Simulation summary

Formula; Symmetry; Method; Cohesive energy from auxiliary-field quantum Monte Carlo [eV/atom]; Correlation fraction of the cohesive energy (E_coh^corr/E_coh) [%]
indium monosulfide; Pnnm; AFQMC on cohesion (with the RPA's size correction); 3.50; 43.1
GeSiO4; I-4; AFQMC on cohesion (with the RPA's size correction); 5.72; 34